Computed values

At the PBE+D4 level, monoclinic Cd3HgSe4 (space group Pm) shows a unit cell volume of 234.0 Å³ and a number of formula units Z of 1.
According to MACE-MPA-0 (machine-learned potential), orthorhombic Mn2OsSi (space group Pmmm) has a unit cell volume (4 atoms) of 48.47 Å³.
At the revTPSS level, NaCl-type AlAs shows a unit cell volume (8 atoms) of 144.5 Å³ and a volume per atom of 18.06 Å³.
At the HSE level, monoclinic Co3RhRu2Ta2 (space group C2/m) shows a unit cell volume of 209.3 Å³ and a number of formula units Z of 2.